{"formula": "Al1 La3 S7 Zn1", "sg": "P63", "xc": "DFT (r2SCAN)", "effective e_33 along the optimum direction [C m⁻²]": 1.23, "largest longitudinal piezoelectric charge coefficient [pC/N]": 42.9, "largest shear component of the piezoelectric strain tensor [pC/N]": 45.8, "magnitude of the hydrostatic piezoelectric coefficient d_h [pC/N]": 12.0, "largest longitudinal open-circuit electric field per unit uniaxial stress [mV m/N]": 211, "maximum piezoelectric coupling k² for the thickness mode [%]": 14.4}
{"formula": "Co4 Cu1 Ga1 S8", "sg": "F-43m", "xc": "DFT (r2SCAN)", "effective e_33 along the optimum direction [C m⁻²]": 0.10, "largest longitudinal piezoelectric charge coefficient [pC/N]": 0.7, "largest shear component of the piezoelectric strain tensor [pC/N]": 1.1, "magnitude of the hydrostatic piezoelectric coefficient d_h [pC/N]": 0.0, "largest longitudinal open-circuit electric field per unit uniaxial stress [mV m/N]": 5.1, "maximum piezoelectric coupling k² for the thickness mode [%]": 0.0}
{"formula": "C4H4Li2O6", "sg": "Cc", "xc": "r²SCAN+rVV10 and r²SCAN", "effective e_33 along the optimum direction [C m⁻²]": 0.46, "largest longitudinal piezoelectric charge coefficient [pC/N]": 4.7, "largest shear component of the piezoelectric strain tensor [pC/N]": 9.7, "magnitude of the hydrostatic piezoelectric coefficient d_h [pC/N]": 4.4, "largest longitudinal open-circuit electric field per unit uniaxial stress [mV m/N]": 126, "maximum piezoelectric coupling k² for the thickness mode [%]": 5.3}
{"formula": "Bi1 C4 N4 Rb1 S4", "sg": "P21212", "xc": "DFT (r2SCAN)", "effective e_33 along the optimum direction [C m⁻²]": 0.09, "largest longitudinal piezoelectric charge coefficient [pC/N]": 6.1, "largest shear component of the piezoelectric strain tensor [pC/N]": 15.4, "magnitude of the hydrostatic piezoelectric coefficient d_h [pC/N]": 0.0, "largest longitudinal open-circuit electric field per unit uniaxial stress [mV m/N]": 51.9, "maximum piezoelectric coupling k² for the thickness mode [%]": 0.3}